{"compound": "zinc blende indium monoarsenide", "system": "Ru_i, in the growth that favours it most", "method": "r2SCAN+rVV10 with HSE06 band edges", "remark": "further charges may be stable", "energy of defect formation with the Fermi level at the gap centre [eV]": 3.32}